Simulation summary

formula; space group; method; result
BiScIn2S6; P21/m; r²SCAN+rVV10; "monolayer ionization energy 3.90 eV; single-layer electron affinity 3.47 eV; monolayer thickness between outermost atomic centers 11.51 Å; d_interlayer (bulk) 10.10 Å; nearest atom-pair distance across the interlayer gap 3.13 Å"
Ni3PtSe8; R-3m; r²SCAN+rVV10; "monolayer ionization energy 5.38 eV; single-layer electron affinity 5.02 eV; monolayer thickness between outermost atomic centers 2.57 Å; relaxation strain of the exfoliated layer -0.5 %; d_interlayer (bulk) 5.52 Å; nearest atom-pair distance across the interlayer gap 3.56 Å"
Li2Sn(BO3)2; P-3; r²SCAN+rVV10; "monolayer ionization energy 6.17 eV; single-layer electron affinity 1.33 eV; monolayer thickness between outermost atomic centers 3.45 Å; relaxation strain of the exfoliated layer 0.0 %; d_interlayer (bulk) 5.61 Å; nearest atom-pair distance across the interlayer gap 2.65 Å"